First-principles data

Q: What does DFT-r2SCAN give for FeGeS (P21/c, no. 14)?
A: The mean polar LO phonon energy is 40 meV.

Q: What does r2SCAN+rVV10 and r2SCAN give for Na2AuBi (Cmcm, no. 63)?
A: The mean polar LO phonon energy is 15 meV.

Task: estimate the DFT-r2SCAN result for Cu3VTe3S (R3m, no. 160).
Answer: mean polar LO phonon energy 19 meV

Q: What does DFT-r2SCAN give for Pr2O2Se (P-3m1, no. 164)?
A: The mean polar LO phonon energy is 49 meV.

Q: What does r2SCAN+rVV10 and r2SCAN give for Ba3TaAs3O (Pnma, no. 62)?
A: The mean polar LO phonon energy is 20 meV.

Task: estimate the DFT-r2SCAN result for Ba6Ti5OS15 (C2221, no. 20).
Answer: mean polar LO phonon energy 30 meV